DFT results

Experiment gives unstrained Ga2O3 (corundum, R-3c) a smallest direct gap of 5.32 eV. α-Ga2O3 in R-3c (-2.4% biaxial strain in the (10-10) plane) was studied in HSE, where its theoretical smallest direct gap equals 5.038 eV, its energy relative to the unstrained cell equals 14.51 meV/atom and its mean in-plane stress, positive in tension equals -9.940 GPa.

Ca2Cu3ZnSi4 in P-4m2 was studied in r²SCAN, where its field gradient Vzz (Ca) equals 1.54 ×10²¹ V/m², its field gradient's asymmetry (Ca) equals 0.19, its quadrupole coupling size (Ca) equals 1.52 MHz, its highest NQR line (Ca) equals 0.325 MHz, its field gradient Vzz (Zn) equals -1.87 ×10²¹ V/m² and its field gradient's asymmetry (Zn) equals 0.00.

LaY2InN in P4/mmm was studied in r²SCAN, where its reflectance (450 nm) equals 49 %, its reflectance (550 nm) equals 49 %, its reflectance (633 nm) equals 50 % and its reflectance (650 nm) equals 52 %.

La4PtAsS2 in P2/m was studied in r²SCAN+rVV10, where its interband ε2 (3 eV) equals 4.8 and its interband ε2 (5 eV) equals 6.6.

Within r²SCAN, Ba3SrIn4 in P4/mmm is found to have a theoretical band gap of 0.00 eV.

Within r²SCAN, Cu2Au in Pnma is found to have a colour CIELAB (L*) of 84, a colour CIELAB (a*) of 0.00, a colour CIELAB (b*) of 11 and a colour CIELAB (C*) of 11.

Within GGA-PBEsol, the (10-10) surface of CeNiZn in P-62m (17.8 Å film) is found to have a density of states within about 0.2 eV of the Fermi level of 1.837 states/eV per atom, a spin polarisation near the Fermi level of 27.64 % and a largest spin moment on one atom of 0.745 μB.

Within r²SCAN+rVV10, TiN(001) on Sr-ended SrVO3(001) (cubic perovskite structure) (remark: the interface didn't stay intact; this method failed its lab check) is found to have a work of separation of 0.81 J/m², a work of adhesion (at most twice the metal's surface energy) of 0.81 J/m² and a contact angle of 123 degrees.

Within HSE, TlFeO(CO3) in Pnma is found to have a volume of 13.3 Å³/atom.

NiRuAl2 in P4/mmm was studied in r²SCAN, where its field gradient Vzz (Ni) equals -3.34 ×10²¹ V/m², its field gradient's asymmetry (Ni) equals 0.00, its quadrupole coupling size (Ni) equals 13.1 MHz, its highest NQR line (Ni) equals 6.53 MHz, its field gradient Vzz (Ru) equals 3.25 ×10²¹ V/m² and its field gradient's asymmetry (Ru) equals 0.00.

Within DFT-LDA, CuHgInTe3 in Cm is found to have a lowest optical phonon at the zone centre (negative if imaginary) of 30.69 cm⁻¹.

Tm5Re2O12 in C2/m was studied in r²SCAN (remark: 4f levels left out; 4f moments left out), where its gap slope with pressure equals -3.9 meV/GPa, its theoretical gap slope with log volume equals 0.75 eV, its theoretical least direct gap slope with log volume equals 0.72 eV, its log moment slope with log volume equals 0.28 and its hydrostatic bulk modulus equals 191 GPa.